ordered Ba2AsBr0.5Cl0.5 in P2/m, monoclinic by r2SCAN+rVV10 -> energy above hull 3 meV/atom, cohesive energy 4.19 eV/atom, density 4.57 g/cm³